First-principles data

orthorhombic Al1 Fe1 Pt2 [Pmmm, no. 47]; r²SCAN; conventional cell volume: 56.48 Å³; number of atoms in the cell: 4
tetragonal Br1 Ca1 Cu1 O2 [I4mm, no. 107]; r²SCANh; cell volume: 169.2 Å³; number of atoms in the cell: 10
rhombohedral Hg4 Mg1 Se2 Te3 [R3m, no. 160]; r²SCAN; unit cell volume (hexagonal axes): 981.6 Å³; number of atoms in the cell: 30
rhombohedral Ir1 K1 Se2 [R3m, no. 160]; GGA-PBEsol; unit cell volume (hexagonal axes): 272.1 Å³; number of formula units Z: 3; volume per atom: 22.67 Å³
tetragonal Cr1 Ru3 Zn2 [P4/mmm, no. 123]; GGA-PBEsol; unit cell volume (Z = 1): 77.79 Å³
orthorhombic Si1 Sn1 [Imm2, no. 44]; GFN1-xTB (tight binding); volume of the unit cell: 229.2 Å³; number of atoms in the cell: 8; volume per atom: 28.65 Å³
Ti2V [Cmcm]; r²SCAN; cell volume V: 190.0 Å³; number of atoms in the cell: 12
Bi2CdS4 [C2/m]; r²SCAN+rVV10; cell volume: 683.5 Å³; number of atoms in the cell: 28